## TbCoGa5 (P4/mmm, tetragonal)
r2SCAN results
R at λ = 450 nm: 61 %
R at λ = 550 nm: 53 %
R at λ = 633 nm: 51 %
R at λ = 650 nm: 52 %

## Y2CuZn7 (P-4m2)
r2SCAN results
elastic stiffness constant C11: 104 GPa
elastic stiffness constant C12: 77.0 GPa
elastic stiffness constant C13: 82.5 GPa
elastic stiffness constant C33: 102 GPa
elastic stiffness constant C44: 38.3 GPa
elastic stiffness constant C66: 36.2 GPa

## SrPdAuIn2 (P4/nmm, tetragonal)
r2SCAN results
imaginary part of the dielectric constant due to interband transitions at 3 eV: 5.5
imaginary part of the dielectric constant due to interband transitions at 5 eV: 4.7

## SrPdAl (P-62m, hexagonal)
AM05 results
DOS within ~0.2 eV of E_F: 0.557 states/eV per atom